At the r2SCAN shifted to the HSE06 gap level, the silver bismuth copper fluoride AgBiCuF$_6$ (space group C2/c) shows a direct absorption edge (α = 1 μm⁻¹) of 3.43 eV, a theoretical onset energy in excess of the band gap E$_g$ of 0.03 eV, a direct absorption edge (α = 10 μm⁻¹) of 3.63 eV, an α$_{dir}$(589 nm) of 0.00 per μm and a maximum theoretical PV efficiency for a 0.5-micrometer-thick absorber (direct absorption only) of 1.5 %.
According to r2SCAN+rVV10 shifted to the HSE06 gap, Cs$_5$OCl$_2$F (space group Cmc2$_1$) has a direct absorption edge (α = 1 μm⁻¹) of 3.34 eV, a theoretical onset energy in excess of the band gap E$_g$ of 0.49 eV, a direct absorption edge (α = 10 μm⁻¹) of 4.42 eV, an α$_{dir}$(589 nm) of 0.00 per μm and a maximum theoretical PV efficiency for a 0.5-micrometer-thick absorber (direct absorption only) of 2.4 %.